{"compound": "Ir2PdTa", "space_group": "P4/mmm", "method": "DFT-r2SCAN", "PDOS(E_F) of tantalum 5d orbitals per eV per atom of Ta": 0.16, "PDOS(E_F) of iridium 5d orbitals per eV per atom of Ir": 0.91, "PDOS(E_F) of palladium 4d orbitals per eV per atom of Pd": 0.59}
{"compound": "Y3Pd7Si4", "space_group": "C2/m", "method": "DFT-r2SCAN", "PDOS(E_F) of yttrium 4d orbitals per eV per atom of Y": 0.53, "PDOS(E_F) of palladium 4d orbitals per eV per atom of Pd": 0.24, "PDOS(E_F) of silicon 3p orbitals per eV per atom of Si": 0.48}
{"compound": "Ge2NiY", "space_group": "Immm", "method": "DFT-r2SCAN", "PDOS(E_F) of yttrium 4d orbitals per eV per atom of Y": 0.48, "PDOS(E_F) of nickel 3d orbitals per eV per atom of Ni": 0.37, "PDOS(E_F) of germanium 4s orbitals per eV per atom of Ge": 0.035, "PDOS(E_F) of germanium 4p orbitals per eV per atom of Ge": 0.23}
{"compound": "Pd9Sb2Ta", "space_group": "P4/mmm", "method": "DFT-r2SCAN", "PDOS(E_F) of tantalum 5d orbitals per eV per atom of Ta": 0.66, "PDOS(E_F) of palladium 4d orbitals per eV per atom of Pd": 0.48, "PDOS(E_F) of antimony 5s orbitals per eV per atom of Sb": 0.059, "PDOS(E_F) of antimony 5p orbitals per eV per atom of Sb": 1.15}
{"compound": "Ru2Sc3Zn", "space_group": "P4/mmm", "method": "DFT-r2SCAN", "PDOS(E_F) of scandium 3d orbitals per eV per atom of Sc": 0.57, "PDOS(E_F) of ruthenium 4d orbitals per eV per atom of Ru": 0.39, "PDOS(E_F) of zinc 3d orbitals per eV per atom of Zn": 0.016}
{"compound": "Ag6Ca8Sr", "space_group": "R-3", "method": "DFT-r2SCAN", "PDOS(E_F) of strontium 4d orbitals per eV per atom of Sr": 1.25, "PDOS(E_F) of calcium 3d orbitals per eV per atom of Ca": 0.84, "PDOS(E_F) of silver 4d orbitals per eV per atom of Ag": 0.025}
{"compound": "Sr2Ag4In5", "space_group": "Immm", "method": "DFT-r2SCAN", "PDOS(E_F) of strontium 4d orbitals per eV per atom of Sr": 0.45, "PDOS(E_F) of silver 4d orbitals per eV per atom of Ag": 0.047, "PDOS(E_F) of indium 5s orbitals per eV per atom of In": 0.057, "PDOS(E_F) of indium 5p orbitals per eV per atom of In": 0.45}
{"compound": "S6SnTa3", "space_group": "P6_3/mcm", "method": "DFT-r2SCAN", "PDOS(E_F) of tin 5s orbitals per eV per atom of Sn": 0.011, "PDOS(E_F) of tin 5p orbitals per eV per atom of Sn": 0.10, "PDOS(E_F) of tantalum 5d orbitals per eV per atom of Ta": 0.63, "PDOS(E_F) of sulfur 3p orbitals per eV per atom of S": 0.066}